Calculated properties

- V2Cr2Mn (space group Cmcm, No. 63): r2SCAN bare plasma frequency ωpl 3.67 eV, RMS Fermi velocity 3.64 ×10⁵ m/s, ρ0λ product 14.7 ×10⁻¹⁶ Ω m², smallest intraband plasma frequency 1.83 eV, Drude plasma energy (maximum over directions) 4.68 eV, figure of merit ρλ along the optimal transport axis 9.02 ×10⁻¹⁶ Ω m²
- SrHfO3 (space group Pnma), interstitial Hf: r2SCAN with HSE06 band edges number of unpaired electrons (q = +4) 0.00, number of unpaired electrons (q = 0) 0.00, number of unpaired electrons (q = -1) 1, number of unpaired electrons (q = -2) 2
- SrInAsO (space group P63mc): r2SCAN Pugh's ductility index (B/G) 1.85, speed of sound (longitudinal) 4.34 km s⁻¹, shear sound velocity 2.44 km s⁻¹, average acoustic velocity 2.71 km s⁻¹, θD 283 K, theoretical minimum κL 0.63 W/mK
- Tl2Cu2GeTe4 (space group Fmm2): r2SCAN heat of formation -0.19 eV atom⁻¹
- ZrMoFe4 (space group F-43m, No. 216): r2SCAN electric field gradient (EFG) Vzz at zirconium nuclei 0.00 ×10²¹ V/m², electric field gradient (EFG) Vzz at molybdenum nuclei 0.00 ×10²¹ V/m², electric field gradient (EFG) Vzz at iron nuclei -4.55 ×10²¹ V/m², η of the EFG at Fe 0.00
- Mg3HfPd12 (space group P4/mmm): r2SCAN N(EF) 0.82 per eV per atom
- C6H6NO6P (space group P2_1, No. 4): r2SCAN+rVV10 conduction-band effective mass 3.00 m_e
- Pb2SnCl8 (space group C2/m, No. 12): r2SCAN+rVV10 electric field gradient (EFG) Vzz at lead nuclei -19.0 ×10²¹ V/m², η of the EFG at Pb 0.09, electric field gradient (EFG) Vzz at tin nuclei -11.5 ×10²¹ V/m², η of the EFG at Sn 0.16